Computed values

PBEsol, with HSE06's band energies predicts that beta-GaSe (carriers: electrons) has an acoustic phonons' share of the electrons' resistance, to the nearest 5% of 10 % and an electrons' density-of-states mass on HSE06's bands of 0.19 mₑ.
PBEsol, with HSE06's band energies gives CaMg2Sb2 (P-3m1, trigonal) (carriers: electrons) an acoustic phonons' share of the electrons' resistance, to the nearest 5% of 10 % and an electrons' density-of-states mass on HSE06's bands of 0.99 mₑ.